DFT results

r2SCAN gives Rh5Cr [P4/mmm] a cell volume of 80.28 Å³, a number of atoms in the cell of 6 and a volume per atom of 13.38 Å³.